Simulation summary

LaY4Ag [#123] by HISS+SOC → calculated band gap 0.0 eV
Gd3CuO6 [#2] by HSE06 → calculated band gap 2.2 eV
C26H12Cl4GaSe14 [#11] by PBEsol+D3(BJ) → calculated band gap 0.0 eV
PdB [#139] by r2SCAN → calculated band gap 0.0 eV
C6F4I2 [#14], +2% biaxial (001) strain at constant perpendicular cell length by r²SCAN+D3(BJ) → calculated band gap 3.2 eV
BaCa2Br6 [#162], (11-20) surface plane, t_film = 7.4 Å by HSEsol → calculated band gap 5.5 eV
CuBe2AlTe4 [Pmn21] by HSE06+D3 → calculated band gap 2.2 eV
Li3Ce2ZrS6 [C2/m] by HSE06 → calculated band gap 0.0 eV
HfZrSnS2Te3Se [#8] by HISS → calculated band gap 0.0 eV
Ac2NbVO6 [#148] by HSE06 → calculated band gap 1.4 eV
Hf2PdSi2 [#71], at 4.5 gigapascals by HSE06 → calculated band gap 0.0 eV
LuCuO2 [#194] by PBEsol → calculated band gap 2.5 eV
LuGaO3 [#74], in the LaGaO3 lattice by r2SCAN → calculated band gap 3.3 eV
MnRh2Sb [#139] by HSE06 → calculated band gap 0.0 eV
CaGa2VO6 [#15] by HSE06 → calculated band gap 3.3 eV
Ag3SbO4 [#31] by HSE06 → calculated band gap 1.0 eV
niobium oxide trifluoride [#39] by HSE06 → calculated band gap 4.4 eV
Ba3SrNb2O9 [#164], under uniaxial strain of +2% in the [11-20] direction by evGW0@r²SCAN → calculated band gap 4.8 eV
C30H30HgN4 [#2] by HSE06 → calculated band gap 2.5 eV
IrAg7 [#225], at 3 gigapascals by LDA → calculated band gap 0.0 eV
ordered MnGa0.25Al0.75 [#47], nonmagnetic calculation by r²SCAN+rVV10 → calculated band gap 0.0 eV
LiTlZnSe2 [#12], (010) surface plane, t_film = 8.3 Å by HSE06 → calculated band gap 2.7 eV
TlAlPAs [#9] by rSCAN → calculated band gap 0.8 eV
BaCaZnTe3 [#62] by evGW0 → calculated band gap 2.9 eV